{"compound": "KCrO2", "space_group": "P63/mmc", "method": "r2SCAN+U", "calculated band-gap energy [eV]": 3.37}
{"compound": "amorphous silicon-carbon (60 at.% Si and 40 at.% C, density 2.417 g/cm³)", "method": "r2SCAN+rVV10", "remark": "a learned potential made the glass", "harmonic heat capacity at 500 K [J/g·K]": 0.969, "harmonic heat capacity at 600 K [J/g·K]": 1.02}
{"compound": "monoclinic Li5Ho6CuO12", "space_group": "No. 11", "method": "r2SCAN", "E_form [eV per atom]": -3.11}
{"compound": "tetragonal BaPdAl", "space_group": "No. 129", "method": "r2SCAN+rVV10", "atomic volume [Å³ per atom]": 27.3}
{"compound": "tetragonal Sr2FeVO6", "space_group": "No. 123", "method": "HSE06", "largest unsigned sphere-projected magnetic moment among iron sites [Bohr magnetons]": 3.88}
{"compound": "Na3Ca2RhO6", "space_group": "C2/m", "method": "r2SCAN", "E_form [eV per atom]": -1.99}
{"compound": "RhZn2Ga", "space_group": "P63/mmc", "method": "r2SCAN", "Rh–Ga nearest-neighbor distance [Å]": 2.41, "Rh–Zn nearest-neighbor distance [Å]": 2.59}
{"compound": "hexagonal MnRu3", "space_group": "No. 194", "system": "double counting: fixed, bands: pbesol, kelvin: 300", "method": "PBEsol+DMFT at 300 K with a fixed double counting", "magnetic-ion PDOS normalized to the total DOS at the poorer DMFT gap edge (0 when the gap is absent or determined by a wide band) [%]": 0.00}